First-principles data

According to r2SCAN, TiPtGa₂ [#63] has a field gradient Vzz (Ti) of 1.46 ×10²¹ V/m², a field gradient's asymmetry (Ti) of 0.08, a quadrupole coupling size (Ti) of 8.73 MHz, a highest NQR line (Ti) of 1.87 MHz, a field gradient Vzz (Ga) of 2.60 ×10²¹ V/m² and a field gradient's asymmetry (Ga) of 0.73.

According to r2SCAN, kalistrontite (potassium strontium sulfate) has a field gradient Vzz (K) of -0.41 ×10²¹ V/m², a field gradient's asymmetry (K) of 0.00, a quadrupole coupling size (K) of 0.603 MHz, a highest NQR line (K) of 0.302 MHz, a field gradient Vzz (Sr) of -8.11 ×10²¹ V/m² and a field gradient's asymmetry (Sr) of 0.00.

According to r2SCAN, ScAu₄ [#87] has a field gradient Vzz (Sc) of -0.97 ×10²¹ V/m², a field gradient's asymmetry (Sc) of 0.00, a quadrupole coupling size (Sc) of 5.14 MHz and a highest NQR line (Sc) of 1.10 MHz.

At the r2SCAN+rVV10 level, K₃AgU₂S₆ [#12] shows a field gradient Vzz (Ag) of 2.87 ×10²¹ V/m² and a field gradient's asymmetry (Ag) of 0.35.

At the r2SCAN+rVV10 level, MnInAlSe₄ [#82] shows a field gradient Vzz (Se) of -16.6 ×10²¹ V/m² and a field gradient's asymmetry (Se) of 0.84.

At the r2SCAN+rVV10 level, In₃SnTe₄ [#139] shows a field gradient Vzz (Sn) of -1.10 ×10²¹ V/m² and a field gradient's asymmetry (Sn) of 0.00.

At the r2SCAN level, Pd₂Pt₈Al [#71] shows a field gradient Vzz (Al) of -0.26 ×10²¹ V/m² and a field gradient's asymmetry (Al) of 0.35.

At the r2SCAN level, α-quartz GeO2 [P3121] shows a field gradient Vzz (Ge) of -1.68 ×10²¹ V/m², a field gradient's asymmetry (Ge) of 0.59, a quadrupole coupling size (Ge) of 7.97 MHz, a highest NQR line (Ge) of 1.29 MHz, a field gradient Vzz (O) of 12.4 ×10²¹ V/m² and a field gradient's asymmetry (O) of 0.58.